{"formula": "Sr2CuZn2Sb3", "sg": "P63/mmc, no. 194", "case": "P = 1 GPa", "xc": "r2SCAN", "volumetric strain [%]": -1.944}
{"formula": "WSnS2Se2", "sg": "R3m, no. 160", "case": "P = 4.5 GPa", "xc": "r2SCAN+D3(BJ)", "volumetric strain [%]": -8.367}
{"formula": "FeCo5Al4", "sg": "P4/mmm", "case": "at 5 GPa", "xc": "PBEsol", "volumetric strain [%]": -2.389}
{"formula": "AuVS2", "sg": "R-3m, no. 166", "case": "P = 20 GPa", "xc": "r2SCAN", "volumetric strain [%]": -14.21}